We ran r²SCAN on CuPtZrMg (F-43m, cubic) and found that its mean Bader basin volume (Mg) is 5.5 Å³, its mean Bader basin volume (Zr) is 13.7 Å³, its mean Bader basin volume (Pt) is 29.1 Å³ and its mean Bader basin volume (Cu) is 18.5 Å³.
When ScBiO2 (Fmm2, orthorhombic) is calculated with r2SCAN+rVV10, the net moment is 0.00 μB/atom.